When InHg2Se3Br (space group P1, No. 1) is calculated with r2SCAN+rVV10, the cell volume V is 205.6 Å³ and the number of formula units Z is 1. We ran hybrid DFT (HSE06) on AgFeF5 (silver iron fluoride) (space group C2/m, No. 12) and found that its unit cell volume (Z = 4) is 414.7 Å³. We ran HSE06+D3(BJ) on SiC (silicon carbide) (space group Cmmm, No. 65) and found that its unit cell volume (8 atoms) is 112.8 Å³ and its volume per atom is 14.11 Å³. When Li2Po (lithium polonide) (space group Fm-3m, No. 225) is calculated with r2SCAN+rVV10, the volume of the conventional unit cell (12 atoms) is 297.2 Å³. When HgBr2 (mercuric bromide) (space group P-3m1, No. 164) is calculated with r2SCAN+rVV10, the conventional cell volume (Z = 1) is 88.05 Å³ and the volume per atom is 29.35 Å³. When B2 CoGa (space group Pm-3m) is calculated with DFT-PBE, the volume of the conventional unit cell (Z = 1) is 23.93 Å³. When In2GaSb3 (indium gallium antimonide) (space group C2/m, No. 12) is calculated with DFT (r2SCAN) (remark: doubtful: it relaxed to a cell whose proportions differ from the given one's by over 8%), the unit cell volume is 660.9 Å³ and the number of atoms in the cell is 24. When SeS (space group C2) is calculated with r2SCAN+D3(BJ), the unit cell volume (8 atoms) is 218.0 Å³. When Ti2CoSb (space group P21/m) is calculated with HISS, the conventional cell volume is 132.7 Å³ and the number of formula units Z is 2. We ran r2SCAN+rVV10 on Li2Ti6O13 (space group C2/m) and found that its unit-cell volume is 517.0 Å³ and its number of atoms in the cell is 42. When Hf6ZrTiN2 (hafnium zirconium titanium nitride) (space group I4/mmm, No. 139) is calculated with PET-OMat-S (machine-learned potential), the volume of the conventional unit cell is 360.0 Å³ and the number of formula units Z is 2. When TiOF2 (titanium oxyfluoride) (space group P1, No. 1) is calculated with DFT (r2SCAN), the cell volume V is 167.0 Å³, the number of formula units Z is 3 and the volume per atom is 13.92 Å³. We ran hybrid DFT (HSE06) on the Ba-Mg-Ag-In compound BaMg2AgIn (space group I4mm, No. 107) and found that its unit cell volume (Z = 2) is 288.8 Å³. We ran DFT (LDA) on Zn2BeSeTe2 (space group P63mc, No. 186) and found that its unit cell volume is 281.5 Å³ and its number of formula units Z is 2. When L12 PtPd3 is calculated with DFT (r2SCAN), the volume of the conventional unit cell (4 atoms) is 60.07 Å³. When CaBi2Te4 (calcium bismuth telluride) (space group R-3m, No. 166) is calculated with r2SCAN+rVV10, the unit cell volume (hexagonal axes, 21 atoms) is 732.1 Å³.